Calculated properties

BaSrMgS2I2 (space group I4mm) / MS2 / cell volume V (Z = 2): 431.2 Å³
cubic lithium iodide / r2SCAN / unit-cell volume (8 atoms): 219.2 Å³
YCo2Si2 (yttrium cobalt silicide) (space group I4/mmm) / PBEsol / volume of the conventional unit cell (Z = 2): 142.1 Å³
Co5NbTe4 (space group Cm) / r2SCAN / unit cell volume (Z = 2): 377.8 Å³
Co-Ga compound Co5Ga (space group P-62m) / r2SCAN / cell volume V: 66.72 Å³ / number of atoms in the cell: 6
HfSi5N8 (space group I-4) / PET-MAD-S 1.6 (machine-learned potential) / cell volume (28 atoms): 292.6 Å³
CsCl-type TmZn / SCAN / cell volume: 41.86 Å³ / number of formula units Z: 1
Sc-Pd-Ag compound Sc2PdAg (space group Fm-3m) / PBEsol / cell volume V (Z = 4): 293.5 Å³ / volume per atom: 18.35 Å³
AgSnSiSe4 (space group I-4) / r²SCAN+rVV10 / cell volume V: 396.2 Å³ / number of atoms in the cell: 14
HfSnSSe3 (space group P3m1) / HSE06+D3 / unit cell volume: 151.2 Å³ / number of formula units Z: 1
Ba-Sr-Ir compound BaSr4Ir (space group C2/c) / r2SCAN / volume of the conventional unit cell: 1200 Å³ / number of atoms in the cell: 24
Sr2Mg5Ag5 (space group Pmmm) / r²SCAN+rVV10 / unit cell volume (12 atoms): 277.8 Å³
Ti2ZrRuN4 (titanium zirconium ruthenium nitride) (space group P-6m2) / r2SCAN / unit cell volume (8 atoms): 83.94 Å³
RbCsPb2As2 (space group C2/m) / PBEsol (remark: doubtful: it relaxed to a cell whose proportions differ from the given one's by over 8%) / volume of the unit cell: 423.8 Å³ / number of formula units Z: 2 / volume per atom: 35.31 Å³
CuMgZnAlSe4 (space group I-4) / r2SCAN / unit-cell volume: 368.2 Å³ / number of atoms in the cell: 16
Na2InGaS4 (sodium indium gallium sulfide) (space group I-4) / r2SCAN / volume of the conventional unit cell: 394.0 Å³ / number of formula units Z: 2
NbO2 (space group Pa-3) / MACE-MPA-0 (machine-learned potential) / unit-cell volume (12 atoms): 134.9 Å³ / volume per atom: 11.24 Å³
Cu3PS4 (space group Pm) / LDA / conventional cell volume (Z = 1): 133.0 Å³
Cd5S3Se2 (space group R3m) / Stillinger-Weber (force field) / cell volume V (hexagonal axes, 30 atoms): 778.4 Å³ / volume per atom: 25.95 Å³
Zr6N6Te2S (space group P-31m) / PET-OMAD-S (machine-learned potential) / volume of the conventional unit cell: 236.0 Å³ / number of atoms in the cell: 15
Al3As2P (space group P3m1) / PBE+D3 / volume of the conventional unit cell (Z = 1): 133.6 Å³
NaLi2NbSi4O12 (space group P2_1) / r2SCAN / cell volume: 452.4 Å³ / number of atoms in the cell: 40
ZrPtGe (zirconium platinum germanide) (space group Pnma) / PBEsol / volume of the unit cell (Z = 4): 201.4 Å³
BaAuBO3 (space group Cmcm) / r2SCAN / unit cell volume (24 atoms): 380.4 Å³
Ti2Pd2GaSb (titanium palladium gallium antimonide) (space group Pmm2) / HSE06 / cell volume V: 110.1 Å³ / number of formula units Z: 1
In4PAs2Sb (space group Cm) / PET-OMAD-S (machine-learned potential) / volume of the unit cell (16 atoms): 463.6 Å³
ThSbTe (space group P4/nmm) / r²SCAN+rVV10 / cell volume V: 178.9 Å³ / number of atoms in the cell: 6
Cu-Cd compound CuCd (space group Pnma) / r2SCAN / volume of the unit cell (8 atoms): 126.7 Å³
V3B4 (vanadium boride) (space group Immm) / r2SCAN / unit cell volume (Z = 2): 118.2 Å³ / volume per atom: 8.440 Å³
Ta3Fe3AlSi5 (tantalum iron aluminum silicide) (space group Immm) / r2SCAN / volume of the conventional unit cell (Z = 4): 630.2 Å³ / volume per atom: 13.13 Å³
Cd8SnSi3O16 (space group C222) / HSE06 / unit cell volume: 736.4 Å³ / number of formula units Z: 2
RbY2TlSe4 (rubidium yttrium thallium selenide) (space group P-6m2) / rSCAN / unit cell volume: 238.7 Å³ / number of atoms in the cell: 8 / volume per atom: 29.83 Å³